Calculated properties

Sr3ZnO in Pm-3m | r2SCAN+rVV10 | density 4.23 g/cm³
Ag2MnSnS4 in I-4 | r2SCAN meta-GGA | mean phonon frequency (Ag) 65 cm-1 | mean phonon frequency (Mn) 158 cm-1 | mean phonon frequency (Sn) 141 cm-1 | mean phonon frequency (S) 242 cm-1
BaYFe4O7 in P21 | r2SCAN+U | other spins edge below the valence band top 0.08 eV | other spins edge above the conduction band bottom 0.20 eV
Sc$_7$Ge$_2$Te$_2$ in #12 | r2SCAN meta-GGA (remark: the magnetic order is undecided) | net moment 0.13 μB per atom